crystal & symmetry & method & unit cell volume [Å³] & number of formula units Z & volume per atom [Å³] \\
\hline
CuPt$_2$Th & Pnma, no. 62 & r2SCAN & 293.1 & 4 & 18.32 \\